Crystal	Space group	Functional	Result
TlIn3Ge4O14	R-3m	DFT-r2SCAN	unit cell volume (hexagonal axes) 702.2 Å³; number of formula units Z 3; volume per atom 10.64 Å³
AsO2	C2/c	DFT-r2SCAN	unit cell volume (24 atoms) 250.6 Å³